Simulation summary

MPB, on r²SCAN with the gap of HSE06 run on cubic Zn3BeSe4 (zinc beryllium selenide) (P-43m) finished: smallest distance between the centers of two waveguides for 1310 nm light = 1448 nm